[PET-OMAD-S (machine-learned potential)] InHf3N4 [Pm-3m, cubic]: conventional cell volume = 94.11 Å³, number of atoms in the cell = 8
[DFT (r2SCAN)] Pd3MnTi4 [P4/mmm, tetragonal]: conventional cell volume (8 atoms) = 118.8 Å³
[PBE+U] MgCdNiF6 [P-31c]: conventional cell volume = 231.3 Å³, number of formula units Z = 2
[DFT-PBEsol] PtPd3Ge2Si2 [Pm, monoclinic]: conventional cell volume = 122.1 Å³, number of formula units Z = 1, volume per atom = 15.27 Å³